Calculated properties

r²SCAN, harmonic gives K2Cd(CO3)2 in R-3m a band-edge frequency ratio f_upper/f_lower of the first phononic bandgap calculated with r2SCAN (1 if no gap exists) of 2.13, a phonon zero-point energy computed with the r2SCAN functional of 88.3 meV atom⁻¹ and a DFT (r2SCAN) vibrational entropy at T = 298 K of 249 J/(mol K). harmonic phonons (r²SCAN, with PBEsol+U's Born charges) predicts that Ca2CuZnAl2Sb2O12 in P4_2/n has a band-edge frequency ratio f_upper/f_lower of the first phononic bandgap calculated with r2SCAN (1 if no gap exists) of 1, a phonon zero-point energy computed with the r2SCAN functional of 72.4 meV atom⁻¹, a DFT (r2SCAN) vibrational entropy at T = 298 K of 324 J/(mol K), a lattice specific heat at 298 K in the harmonic approximation (r2SCAN) of 368 J/(mol K) and a volumetric lattice heat capacity CV/V at 298 K from r2SCAN harmonic phonons of 2.95 MJ/(m³·K).